DFT results

Formula, Symmetry, System, Functional, Result, experiment
MgCd3Se4, P-43m, -, DFT-PBEsol, softest optical mode frequency at q = 0 (negative if unstable) 38.41 1/cm; coefficient of linear expansion at 300 K averaged over the three principal axes 3.902 ×10⁻⁶ K⁻¹; Grüneisen coefficient at a temperature of 300 K 0.418; C_p at 300 K 190.72 J/(mol K); entropy at 298.15 K 324.88 J/(mol K), -
CuSiPS, "R3m, rhombohedral", -, PET-OMAD-S (machine-learned potential), softest optical mode frequency at q = 0 (negative if unstable) 85.17 1/cm; coefficient of linear expansion at 300 K averaged over the three principal axes 6.037 ×10⁻⁶ K⁻¹; linear thermal expansion coefficient perpendicular to the c axis at 300 K 6.957 ×10⁻⁶ K⁻¹; CTE ∥ c at 300 K 4.198 ×10⁻⁶ K⁻¹; Grüneisen coefficient at a temperature of 300 K 0.863; C_p at 300 K 85.32 J/(mol K), -
alpha-quartz silica (SiO2), "P3221, trigonal", at 1.5 GPa, PET-OMAD-S (machine-learned potential), softest optical mode frequency at q = 0 (negative if unstable) 126.5 1/cm; coefficient of linear expansion at 300 K averaged over the three principal axes 10.64 ×10⁻⁶ K⁻¹; linear thermal expansion coefficient perpendicular to the c axis at 300 K 11.62 ×10⁻⁶ K⁻¹; CTE ∥ c at 300 K 8.696 ×10⁻⁶ K⁻¹; Grüneisen coefficient at a temperature of 300 K 0.590; C_p at 300 K 45.54 J/(mol K), "SiO2 (low quartz, P3121) at ambient pressure: linear thermal expansion coefficient = 14.6 10⁻⁶/K (polycrystal, 273 to 683 K), linear thermal expansion coefficient = 14 10⁻⁶/K (along c, 273 to 833 K); SiO2 (quartz, P3121) at ambient pressure: linear thermal expansion coefficient = 13 10⁻⁶/K (single crystal, in the basal plane, 298 K), Grüneisen parameter = 0.667, heat capacity = 43.8 J/(mol K) (273 K)"
InAl2P3, "I-4m2, tetragonal", -, DFT-r2SCAN, softest optical mode frequency at q = 0 (negative if unstable) 90.85 1/cm; coefficient of linear expansion at 300 K averaged over the three principal axes 3.832 ×10⁻⁶ K⁻¹; Grüneisen coefficient at a temperature of 300 K 0.599; C_p at 300 K 127.50 J/(mol K); entropy at 298.15 K 143.58 J/(mol K), -
TiIn, "Pmma, orthorhombic", -, DFT-PBEsol, softest optical mode frequency at q = 0 (negative if unstable) 79.01 1/cm; coefficient of linear expansion at 300 K averaged over the three principal axes 12.22 ×10⁻⁶ K⁻¹; Grüneisen coefficient at a temperature of 300 K 1.745; C_p at 300 K 49.98 J/(mol K); entropy at 298.15 K 71.32 J/(mol K), -
RhNiSi4, "R-3m, rhombohedral", -, DFT-r2SCAN, softest optical mode frequency at q = 0 (negative if unstable) 86.76 1/cm; coefficient of linear expansion at 300 K averaged over the three principal axes 8.412 ×10⁻⁶ K⁻¹; Grüneisen coefficient at a temperature of 300 K 1.676; C_p at 300 K 131.88 J/(mol K); entropy at 298.15 K 142.14 J/(mol K), -
Cu2Al3, "P-3m1, trigonal", -, DFT-PBEsol, softest optical mode frequency at q = 0 (negative if unstable) 124.2 1/cm; coefficient of linear expansion at 300 K averaged over the three principal axes 14.72 ×10⁻⁶ K⁻¹; linear thermal expansion coefficient perpendicular to the c axis at 300 K 16.30 ×10⁻⁶ K⁻¹; CTE ∥ c at 300 K 11.55 ×10⁻⁶ K⁻¹; Grüneisen coefficient at a temperature of 300 K 1.894; C_p at 300 K 116.70 J/(mol K), -
CdSnBiSb, I212121, -, DFT-r2SCAN, softest optical mode frequency at q = 0 (negative if unstable) 24.87 1/cm; coefficient of linear expansion at 300 K averaged over the three principal axes 4.359 ×10⁻⁶ K⁻¹; Grüneisen coefficient at a temperature of 300 K 0.464; C_p at 300 K 97.48 J/(mol K); entropy at 298.15 K 191.80 J/(mol K), -